Calculated properties

[r²SCAN+rVV10] Ti2SnSi3O12 (#1): conventional cell volume = 261.2 Å³, number of formula units Z = 1
[r²SCAN] Zr3B4S (P63/mmc): conventional cell volume = 192.5 Å³, number of atoms in the cell = 16, volume per atom = 12.03 Å³
[MACE-MPA-0+D3(BJ) (machine-learned potential)] ZrPtS2Se2 (#6): conventional cell volume (6 atoms) = 130.3 Å³
[GGA-PBEsol] tin(IV) oxide (SnO2) (#12): conventional cell volume = 232.3 Å³, number of formula units Z = 6, volume per atom = 12.90 Å³
[r²SCAN+rVV10] sodium lithium tin oxide (Na4Li2SnO5) (#107): conventional cell volume (24 atoms) = 271.9 Å³
[r²SCAN] Pb2InNbO6 (R3): conventional cell volume (hexagonal axes, Z = 3) = 417.6 Å³
[BEEF-vdW] Si3P4 (#176): conventional cell volume (14 atoms) = 304.4 Å³, volume per atom = 21.74 Å³
[PET-OMAD-S (machine-learned potential)] LaLi5 intermetallic (#216): conventional cell volume (Z = 4) = 577.9 Å³
[GGA-PBEsol] B2 PtAl (#221): conventional cell volume (Z = 1) = 28.67 Å³, volume per atom = 14.33 Å³
[MACE-MPA-0 (machine-learned potential)] TiSnS2Se2 (#5): conventional cell volume (Z = 2) = 371.2 Å³
[HSE] zinc tungsten oxide (ZnWO4) (#216): conventional cell volume (24 atoms) = 619.7 Å³, volume per atom = 25.82 Å³
[r²SCAN+U] sodium molybdenum fluoride (Na2MoF6) (#12): conventional cell volume = 344.0 Å³, number of formula units Z = 2, volume per atom = 19.11 Å³
[SevenNet-0 (machine-learned potential)] GdNiAl intermetallic (#189): conventional cell volume = 167.0 Å³, number of formula units Z = 3, volume per atom = 18.56 Å³
[r²SCAN] CoPdGe2Si2 (#166): conventional cell volume (hexagonal axes) = 272.9 Å³, number of atoms in the cell = 18, volume per atom = 15.16 Å³
[r²SCAN+U] copper gallium rhodium oxide (Cu3Ga2RhO6) (#193): conventional cell volume (24 atoms) = 268.6 Å³
[HSE] NiAs-type SnCu (P63/mmc): conventional cell volume = 75.63 Å³, number of atoms in the cell = 4
[r²SCAN] praseodymium platinum boride (PrPt2B) (#180): conventional cell volume = 208.6 Å³, number of formula units Z = 3
[SevenNet-0 (machine-learned potential)] Tb3Al intermetallic (#221): conventional cell volume = 108.8 Å³, number of atoms in the cell = 4
[r²SCAN] yttrium rhodium silicide (Y4Rh4Si7) (#63): conventional cell volume = 1063 Å³, number of formula units Z = 4
[r²SCAN+rVV10] C8H5CoKO5 (#15): conventional cell volume (Z = 8) = 1715 Å³, volume per atom = 10.72 Å³
[GGA-PBEsol] Nb3V3IrAu intermetallic (#146): conventional cell volume (hexagonal axes) = 367.6 Å³, number of atoms in the cell = 24
[PET-OMat-S (machine-learned potential)] PtPS (#198): conventional cell volume (12 atoms) = 201.2 Å³
[r²SCAN+rVV10] strontium copper phosphide (Sr3CuP2) (#156): conventional cell volume (6 atoms) = 183.3 Å³
[r²SCAN] Ba3RhZn2 intermetallic (#62): conventional cell volume = 823.2 Å³, number of atoms in the cell = 24
[DFT-LDA] BeCuAgGeS4 (I-4): conventional cell volume = 281.3 Å³, number of atoms in the cell = 16
[SevenNet-0+D3(BJ) (machine-learned potential)] Zn6SeTe5 (#5): conventional cell volume = 653.6 Å³, number of formula units Z = 2
[MACE-MPA-0+D3(BJ) (machine-learned potential)] Cu2SrCaMg2Si2N6 (C2): conventional cell volume (28 atoms) = 336.5 Å³
[r²SCAN+U] Y2Co(SO4)2(TeO3)2 (#2): conventional cell volume = 286.4 Å³, number of atoms in the cell = 21
[r²SCAN] Zn2PtO3 (P-4m2): conventional cell volume = 146.2 Å³, number of formula units Z = 2
[PET-OMAD-S+D3(BJ) (machine-learned potential)] Mo2SSe2Te (#11): conventional cell volume = 231.2 Å³, number of formula units Z = 2, volume per atom = 19.27 Å³
[r²SCAN+rVV10] NbCr intermetallic (#221): conventional cell volume = 29.17 Å³, number of atoms in the cell = 2
[GGA-PBE] La2Ni3PdZn3Ge3 (#156): conventional cell volume (Z = 1) = 211.5 Å³, volume per atom = 17.62 Å³